Simulation summary

Q: What does r²SCAN give for CuRh(SO4)2 (space group C2/m)?
A: The conventional cell volume is 276.7 Å³ and the number of atoms in the cell is 24.

Task: estimate the PBE+U result for hexagonal TmEuCo12As7 (space group P-6).
Answer: conventional cell volume (21 atoms) 284.8 Å³

Task: estimate the r²SCAN result for CaGeC (space group P4/nmm).
Answer: conventional cell volume (Z = 2) 107.4 Å³

Task: estimate the DFT-LDA result for beta-PbO2 (space group P42/mnm).
Answer: conventional cell volume (Z = 2) 79.69 Å³ and volume per atom 13.28 Å³

Task: estimate the r²SCAN result for orthorhombic V3Mn2Al3 (space group Immm).
Answer: conventional cell volume (Z = 2) 224.2 Å³

Task: estimate the r²SCAN result for ZrTi2N3 (space group P-3m1).
Answer: conventional cell volume (6 atoms) 62.06 Å³ and volume per atom 10.34 Å³

Q: What does r²SCAN give for tetragonal NiCu2Si (space group I4/mmm)?
A: The conventional cell volume is 89.01 Å³ and the number of formula units Z is 2.

Q: What does GGA-PBEsol give for monoclinic Sc5YN6 (space group P2/m)?
A: The conventional cell volume (Z = 1) is 140.1 Å³.

Q: What does WC give for cubic MoIn4 (space group Im-3m)?
A: The conventional cell volume (10 atoms) is 255.3 Å³.

Task: estimate the rev-vdW-DF2 result for ScAl2CON (space group R-3m).
Answer: conventional cell volume (hexagonal axes, Z = 6) 403.2 Å³ and volume per atom 11.20 Å³

Task: estimate the r²SCAN result for rhombohedral YOCl.
Answer: conventional cell volume (hexagonal axes, 18 atoms) 357.8 Å³

Q: What does GGA-PBE give for trigonal Al3SbAs2 (space group P3m1) (remark: doubtful)?
A: The conventional cell volume (Z = 1) is 154.0 Å³.

Task: estimate the MACE-MPA-0 (machine-learned potential) result for tetragonal Pb3Cd2S5 (space group I4/mmm).
Answer: conventional cell volume (Z = 2) 497.3 Å³

Q: What does AM05 give for hexagonal Zr6RuSe2 (space group P-62m)?
A: The conventional cell volume (Z = 1) is 173.2 Å³ and the volume per atom is 19.25 Å³.

Task: estimate the rVV10 result for rhombohedral Fe2RuB3 (space group R32).
Answer: conventional cell volume (hexagonal axes) 162.8 Å³ and number of atoms in the cell 18

Task: estimate the r²SCAN result for tetragonal VCrRu (space group P4/nmm).
Answer: conventional cell volume (6 atoms) 79.08 Å³

Q: What does PET-MAD-S 1.6 (machine-learned potential) give for cubic ordered AlSb0.75As0.25 (space group P-43m)?
A: The conventional cell volume (8 atoms) is 222.4 Å³.

Task: estimate the r²SCAN+rVV10 result for graphite (C) (space group P63/mmc).
Answer: conventional cell volume 34.88 Å³ and number of atoms in the cell 4

Task: estimate the GGA-PBE result for orthorhombic ordered AuCl0.5Br0.5 (space group Amm2) (remark: doubtful: it relaxed to a cell whose proportions differ from the given one's by over 8%).
Answer: conventional cell volume (8 atoms) 186.0 Å³

Q: What does SevenNet-l3i5 (machine-learned potential) give for cubic NaTaO3 (space group Pm-3m)?
A: The conventional cell volume (Z = 1) is 63.19 Å³.

Q: What does r²SCAN give for tetragonal Ta3RhPt2 (space group P4/mmm)?
A: The conventional cell volume is 95.74 Å³, the number of atoms in the cell is 6 and the volume per atom is 15.96 Å³.

Q: What does r²SCAN give for tetragonal CuGa3As2Se2 (space group P-4m2)?
A: The conventional cell volume is 178.4 Å³ and the number of atoms in the cell is 8.

Q: What does PBE+D3(BJ) give for PbSiCl6 (space group P312)?
A: The conventional cell volume (Z = 1) is 238.1 Å³ and the volume per atom is 29.77 Å³.

Task: estimate the RPBE result for orthorhombic SrSn2Se4 (space group Fdd2) (remark: it relaxed far from the starting structure).
Answer: conventional cell volume (224 atoms) 7836 Å³

Task: estimate the r²SCAN result for beta-TeO3.
Answer: conventional cell volume (hexagonal axes, Z = 6) 276.9 Å³ and volume per atom 11.54 Å³

Q: What does GGA-PBEsol give for cubic KLaTiNbO6 (space group F-43m)?
A: The conventional cell volume (40 atoms) is 491.6 Å³.

Q: What does r²SCAN give for filled β-cristobalite-type CsTaN2?
A: The conventional cell volume (Z = 8) is 705.4 Å³.

Q: What does r²SCAN give for rock-salt LiCl (space group Fm-3m) (remark: doubtful)?
A: The conventional cell volume (8 atoms) is 134.0 Å³.

Q: What does r²SCAN+SOC give for monoclinic Y3Cu4Si2 (space group C2/m)?
A: The conventional cell volume (18 atoms) is 332.3 Å³.

Q: What does r²SCAN give for CuAuSn (space group I4mm)?
A: The conventional cell volume (6 atoms) is 107.4 Å³.

Q: What does HSE give for AgGaSe2O8 (space group C2/m)?
A: The conventional cell volume (Z = 2) is 339.7 Å³.

Task: estimate the r²SCAN result for hexagonal Zr6FeBi2 (space group P-62m).
Answer: conventional cell volume (9 atoms) 200.9 Å³